Calculations on Hf₄CN₃ [Pm3̄m] with SevenNet-l3i5 (machine-learned potential) yield a unit cell volume (8 atoms) of 95.03 Å³ and a volume per atom of 11.88 Å³.

Calculations on zinc-blende AlP with SCAN yield a unit cell volume (Z = 4) of 163.8 Å³.

With PET-MAD-S 1.6 (machine-learned potential), we obtain for ordered Ge₀.₉Si₀.₁ [R3m] a unit cell volume (hexagonal axes, 30 atoms) of 679.0 Å³ and a volume per atom of 22.63 Å³.

With r²SCAN, we obtain for Sc3Ag3Te2Se4 [C2/m] a unit cell volume (24 atoms) of 562.1 Å³.